Calculated properties

Q: What does DFT-r2SCAN give for La3Zn9Al2 (space group Immm)?
A: The reflectance trough wavelength is 690 nm and the reflectance at the dip is 60 %.

Task: estimate the DFT-r2SCAN result for La6Cu6O17 (space group P312).
Answer: bulk modulus B_0 129 GPa

Q: What does r2SCAN+rVV10 give for Ga1 In1 S2 Te2 Zn1 (space group P1)?
A: The conduction-band effective mass at 11° from [011̄] is 0.15 m₀, the conduction-band effective mass at 22° from the a axis is 0.19 m₀ and the m_e* (23° from c*) is 0.29 m₀.

Q: What does DFT-r2SCAN give for ScSe (scandium selenide) (space group P6₃/mmc)?
A: The spin polarization of the current (negative for minority spin) is 0.00 %, the smallest principal value of the plasma frequency tensor is 3.12 eV, the largest plasma energy ħω_p along any direction is 4.47 eV, the ρλ is 16.5 10⁻¹⁶ Ω m², the product of bulk resistivity and mean free path along the most favourable axis is 10.7 10⁻¹⁶ Ω m² and the worst-axis ρλ product is 22.6 10⁻¹⁶ Ω m².

Task: estimate the DFT-HSE06 result for Cu3Si (space group Pmm2).
Answer: cell volume per atom 12 Å³ per atom

Q: What does DFT-r2SCAN give for Hf4Al11Si (space group Pmmm)?
A: The E_f is -0.4 eV atom⁻¹.

Q: What does DFT-r2SCAN give for intermetallic IrAuZn₂ (space group P4/mmm)?
A: The density of states at the Fermi level is 0.23 per eV per atom.

Q: What does DFT-r2SCAN give for intermetallic Y₄MgRu₃ (space group P4/mmm)?
A: The L* value is 75, the CIE 1976 a* coordinate is 2, the b* value is 8 and the metric chroma C*_ab is 8.

Q: What does DFT-r2SCAN give for AlAm₃O₅ (aluminum americium oxide) (space group I4/mcm)?
A: The ħω_p is 0.60 eV, the root-mean-square Fermi velocity is 0.57 ×10⁵ m/s, the bulk resistivity × electron mean free path is 86.3 ×10⁻¹⁶ Ω m², the smallest intraband plasma frequency is 0.45 eV, the largest principal value of ω_p is 0.67 eV and the figure of merit ρλ along the optimal transport axis is 71.9 ×10⁻¹⁶ Ω m².

Q: What does r2SCAN+rVV10 give for Fd-3m LiGa(111) on P63/mmc WS2(0001)?
A: The d_min (film–substrate) is 2.41 Å and the interface dipole is -1.37 eV.

As measured, SiO2 (P63/mmc) has a refractive index of 1.47 (tridymite, high-temperature polymorph). As measured, SiO2 (α-quartz, P3121) has an exciton binding energy of 0.6 eV (single crystal, approximate, absorption edge minus first exciton peak).
Task: estimate the HSE06+BSE result for high tridymite (SiO₂).
Answer: lowest direct exciton binding energy 1.378 eV and RI at 589 nm (incl. excitons) 1.496

Task: estimate the DFT-r2SCAN result for intermetallic BaIr₂Zn₂ (space group I4/mmm).
Answer: Fermi-level DOS including spin-orbit effects 0.17 per eV per atom

Q: What does DFT-r2SCAN give for B2 Ba1 O5 Zn1 (space group C2) (for T = 300 K)?
A: The 100 × F_cubic/F_harmonic at classical thermal displacements is 14, the four-phonon share of heat-carrying phonon scattering in per cent is 19 and the coherence contribution to lattice thermal conductivity in percent is 7.

Q: What does r2SCAN+rVV10 give for CsTlCl₂ (cesium thallium chloride) (space group R3̄m)?
A: The distance to the convex hull is 47 meV per atom, the atomisation energy per atom is 3.17 eV atom⁻¹, the crystal density is 4.64 g cm⁻³ and the formation energy with SOC is -1.685 eV atom⁻¹.

Q: What does r2SCAN + spin-orbit coupling give for Cd2(SeO3)F2 (space group Pnma)?
A: The magnitude of the valence-band spin splitting is 0.00 meV, the k-linear spin-splitting coefficient of the valence band is 0.00 eV Å, the spin splitting Δ_CB is 0.00 meV and the k-linear conduction-band spin-splitting coefficient is 0.00 eV Å.

Q: What does r2SCAN+rVV10 give for amorphous Si58H42 at 2.048 g/cm³ (remark: a learned potential made the glass)?
A: The specific heat capacity in the harmonic approximation at 100 K is 0.331 J/(g K), the specific heat capacity in the harmonic approximation at 150 K is 0.513 J/(g K), the specific heat capacity in the harmonic approximation at 200 K is 0.673 J/(g K), the specific heat capacity in the harmonic approximation at 250 K is 0.802 J/(g K), the specific heat capacity in the harmonic approximation at 300 K is 0.901 J/(g K) and the specific heat capacity in the harmonic approximation at 400 K is 1.04 J/(g K).